MgAu2SnO4 (C2/c) | HSE | formation energy -1.3 eV per atom
(11-20)-oriented LiHf2Co2CuSn2 surface (R3m), NSP calculation | r²SCAN | surface energy 1.6 J/m²
MgNi4Al3 (R-3m) | r²SCAN | states at the Fermi level per eV per atom of its element (Ni 3d) 0.54 | states at the Fermi level per eV per atom of its element (Al 3p) 0.29
Mg3ZnTe4 (P-43m), vacant zinc site | r2SCAN+rVV10 with HSE06 band edges | unpaired electrons (charge -1) 1 | unpaired electrons (charge -2) 0.00
(100)-oriented double perovskite Ba2CaIrO6 surface, terminated by CaIrO4 over O, from the bulk band edges | r²SCAN | surface electron affinity 4.1 eV
GaV2O6 (Cm) | r2SCAN+U | volume 12 Å³ per atom
Ca3AsCl3 (Pm-3m), As vacancy, in the growth that favours it most | r2SCAN+rVV10 with HSE06 band edges (remark: further charges may be stable) | formation energy with Fermi level in mid gap 0.08 eV
Sc6PdSn2 (P-62m) | r²SCAN | plasma frequency 2.94 eV | rms Fermi velocity 3.33 ×10⁵ m/s | resistivity times mean free path 21.1 ×10⁻¹⁶ Ω m² | lowest plasma frequency 1.26 eV | highest plasma frequency 4.77 eV | resistivity times mean free path along best axis 8.45 ×10⁻¹⁶ Ω m²
Cd2HgO3 (Imm2) | GAM | shear modulus (Hill average) 18.89 GPa | Young's modulus (Hill average) 52.51 GPa | Poisson's ratio (Hill average) 0.390 | longitudinal speed of sound in a polycrystal 3.821 km/s | transverse speed of sound in a polycrystal 1.621 km/s | elastic Debye temperature 207.3 K
Ta12WO33 (C2), (10-1) surface | r2SCAN+rVV10 | surface energy 1.2 J/m²
Na2Tm2B2TeO10 (P2_1/c), at a temperature of 600 K | r²SCAN | lattice thermal conductivity within one 100 nm grain (a) 1.4 W/(m K) | lattice thermal conductivity within one 100 nm grain (b) 1.5 W/(m K) | lattice thermal conductivity within one 100 nm grain (c) 2.1 W/(m K)
R-Nb2O5 (C2/m), holes | r2SCAN with spin–orbit coupling | Seebeck coefficient at 300 K (doping 1e+18 per cm³) 673 μV/K | Seebeck coefficient at 300 K (doping 1e+19 per cm³) 475 μV/K | Seebeck coefficient at 300 K (doping 1e+20 per cm³) 280 μV/K | Seebeck coefficient at 300 K (doping 1e+21 per cm³) 118 μV/K
BaAu2Ga6 (P4/mmm) | r²SCAN | interband ε2 (0.5 eV) 141 | interband ε2 (0.75 eV) 91 | interband ε2 (1 eV) 46 | interband ε2 (1.25 eV) 34 | interband ε2 (1.5 eV) 25 | interband ε2 (2 eV) 21
BaCuAl2 (R3m) | r²SCAN | nearest neighbours (Cu–Al) 2.50 Å | nearest neighbours (Ba–Cu) 3.33 Å
CuVF6 (P-1) | r²SCAN | quadrupole coupling size (V) 5.57 MHz | highest NQR line (V) 1.18 MHz
PdPtS2 (Pmmm), n-type carriers | r2SCAN with spin–orbit coupling (remark: The undoped crystal's own electrons and holes change the coefficient by 10 μV/K or more up to 10¹⁹ per cm³ at 300 K, up to 10²⁰ at 600 K and up to 10²⁰ at 900 K, and the second set's often at heavier doping and lower temperature too. Those values, of which some even have their sign reversed, hang on the gap, and on giving electrons and holes the same relaxation time. r2SCAN usually makes a gap too narrow. HSE06 gives these bands a gap of 0.96 eV) | highest power factor over relaxation time (300 K) 7.3 ×10¹⁰ W/(m K² s) | highest power factor over relaxation time (600 K) 23 ×10¹⁰ W/(m K² s) | highest power factor over relaxation time (900 K) 42 ×10¹⁰ W/(m K² s)
MgAs4 (P41212), O on As's site, site 8b at 0.02 0.9 0.13 | r2SCAN with HSE06 band edges | transition level above valence band (+1/0) 0.26 eV | transition level below conduction band (+1/0) 1.22 eV | transition level above valence band (0/-1) 0.71 eV | transition level below conduction band (0/-1) 0.76 eV
MoPd4 (I4/m), under biaxial strain of +3% in the (001) plane, other dimensions fixed | SCAN | density of states within about 0.2 eV of the Fermi level 0.812 states/eV per atom
InAlO3 (P6_3/mmc) | GGA-PBEsol | bulk modulus 197 GPa
K6MnF12 (R-3) | HSE | sizes of the largest moments within atomic spheres (Mn) 2.55 μB | sizes of the largest moments within atomic spheres (F) 0.34 μB
Ti4SeS (P-6m2), in the unit cell of Hf4SeS | DFT-LDA (remark: doubtful: the average over energy may be far from the value at the Fermi level itself, and can even change the other way) | density of states within about 0.2 eV of the Fermi level 0.974 states/eV per atom
AgSb5O13 (Cmcm) | r²SCAN | bulk modulus 134 GPa
Nb2Pd4Au3 (C2/m) | r²SCAN (remark: metallic, and in good metals electrons carry most of the heat) | bulk over shear modulus 2.83 | longitudinal sound speed 4.62 km/s | transverse sound speed 2.26 km/s | mean sound speed 2.54 km/s | Debye temperature 300 K | minimum lattice thermal conductivity 0.80 W/(m K)
Cs5Br4Cl (Immm) | r2SCAN+rVV10 | rms displacement along one axis at 0 K (Cs) 0.053 Å | rms displacement along one axis at 0 K (Br) 0.060 Å | rms displacement along one axis at 0 K (Cl) 0.074 Å
amorphous Si4O5N2, B on Si's site, mean over sites | HSE (remark: this method missed its lab check in oxides; a learned potential made the glass; HSE06 spreads holes too much in silica; only 3 of 6 sites gave a value) | vertical level above valence band (charge -1 to 0) 0.71 eV | vertical level below conduction band (charge -1 to 0) 4.86 eV
Mg5NiRh4 (P4/mmm) | r²SCAN | states at the Fermi level 0.43 per eV per atom
Bi2O2(SO4) (C2/c), (110) slab, terminated by O (out of 5 O) over O (out of OS), S (out of OS), 4 O (out of 5 O) and Bi | r²SCAN | filled surface states above valence top 0.14 eV | tensile surface stress averaged over directions 0.3 N/m
FeNiIr2 (I4/mmm) | r²SCAN | mean interband ε2 from 800 to 2500 nm 90
Y2PtTe (R-3m) | r2SCAN+rVV10 | absorption of a small sphere in water (400 to 700 nm) 15 μm²/μm³ | absorption of a small sphere in water (700 to 1350 nm) 10 μm²/μm³
NbV5Ru6 (Cmmm) | r²SCAN | nearest neighbours (V–Ru) 2.58 Å | nearest neighbours (Nb–Ru) 2.67 Å
La3OS3 (Pnma) | HSE | calculated band gap 0.2 eV
grossite (CaAl4O7), fluorine replacing oxygen, 8f site at (0.12, 0.25, 0.65), most favorable growth conditions for the defect | r2SCAN with HSE06 band edges | formation energy with Fermi level in mid gap 0.13 eV